Calculated properties

According to HSE06 fit to orders, trigonal BaAg2MnV2O8 [P-3] (transition: either) has a mean-field magnetic transition temperature from exchange constants fitted to HSE06 energies of spin configurations of 3.0 K, a θCW (HSE06, fit to magnetic configurations) of 3 K and a magnon bandwidth from HSE06 energy mapping of 0.000 meV.